First-principles data

At the vdW-DF2 level, MgCdPd4Ga2 (P4/mmm, tetragonal) shows a unit-cell volume of 139.6 Å³ and a number of formula units Z of 1.
According to DFT-r2SCAN, Y3Pt2Ni (P21/m, monoclinic) has a unit-cell volume (12 atoms) of 258.2 Å³.
According to r2SCAN+U+rVV10, MnF6 (P-1) has a unit cell volume (7 atoms) of 83.65 Å³.
According to PET-OMat-S (machine-learned potential), Cr2VWMn4 (R-3m) has a cell volume (hexagonal axes, 24 atoms) of 286.3 Å³ and a volume per atom of 11.93 Å³.
According to DFT-r2SCAN, B2 HfCo (Pm-3m) has a unit cell volume of 31.82 Å³, a number of formula units Z of 1 and a volume per atom of 15.91 Å³.
According to r2SCAN+D3(BJ), LiS8 (C2/m, monoclinic) has a unit cell volume (18 atoms) of 371.4 Å³.
At the r2SCAN+rVV10 level, C8H5ClN2O (P21/c, monoclinic) shows a cell volume of 697.7 Å³ and a number of formula units Z of 4.
According to DFT-PBEsol, Ti3Nb3Al2C4 (P-3m1, trigonal) has a unit cell volume (12 atoms) of 153.5 Å³.
At the DFT-r2SCAN level, IrSi2 (Fm-3m, cubic) shows a volume of the conventional unit cell of 183.4 Å³ and a number of formula units Z of 4.
According to CAM-B3LYP+SOC, KAg2PSe4 (I-42m) has a cell volume (16 atoms) of 438.7 Å³.
At the DFT-r2SCAN level, Sc16RuGa6Al9 (Fm-3m) shows a unit cell volume (Z = 4) of 2401 Å³.
According to MACE-MPA-0 (machine-learned potential), LiTi2S4 (Fd-3m) has a unit cell volume (Z = 8) of 1068 Å³ and a volume per atom of 19.07 Å³.
At the r2SCAN+rVV10 level, EuPd3B (Pm-3m, cubic) shows a unit-cell volume of 80.45 Å³ and a number of formula units Z of 1.
According to r2SCAN+rVV10, TaTiCo6 (P4/mmm, tetragonal) has a volume of the unit cell of 90.59 Å³ and a number of formula units Z of 1.
According to DFT-r2SCAN, calcium ferrite-type CaAl2O4 (Pnma) has a volume of the unit cell (Z = 4) of 263.2 Å³.
At the MACE-MPA-0 (machine-learned potential) level, SmIr2Ge2 (I4/mmm, tetragonal) shows a unit cell volume of 181.5 Å³, a number of atoms in the cell of 10 and a volume per atom of 18.15 Å³.
According to DFT-r2SCAN, SrPd2Sb (Pnma, orthorhombic) has a unit cell volume of 360.8 Å³ and a number of atoms in the cell of 16.
At the DFT-PBEsol level, thortveitite (Sc2Si2O7) (C2/m, monoclinic) shows a cell volume V (Z = 2) of 253.0 Å³.
According to r2SCAN+rVV10, Ta5C4 (P-3m1, trigonal) has a unit-cell volume of 107.5 Å³, a number of atoms in the cell of 9 and a volume per atom of 11.95 Å³.
At the TPSS level, PbSrTa2O6 (P4/mmm, tetragonal) shows a cell volume V (10 atoms) of 134.0 Å³ and a volume per atom of 13.40 Å³.
At the DFT-PBEsol level, Cs4SiCN4 (C2/m, monoclinic) shows a unit cell volume (20 atoms) of 510.6 Å³.
At the MACE-MPA-0 (machine-learned potential) level, TiSi3O8 (C2/m, monoclinic) shows a cell volume of 207.0 Å³ and a number of formula units Z of 2.
According to DFT-PBEsol, HfZr (P-6m2, hexagonal) has a unit cell volume of 44.09 Å³, a number of formula units Z of 1 and a volume per atom of 22.04 Å³.
According to r2SCAN+rVV10, Ge2TeS6 (Cc, monoclinic) has a unit-cell volume of 915.8 Å³, a number of formula units Z of 4 and a volume per atom of 25.44 Å³.